First-principles data

r2SCAN meta-GGA gives Na8Ca (space group I4/mmm) a conventional cell volume (Z = 2) of 685.8 Å³.
PET-OMAD-S (machine-learned potential) predicts that Sc5PSe4 (space group I4/m) has a conventional cell volume (Z = 2) of 387.0 Å³.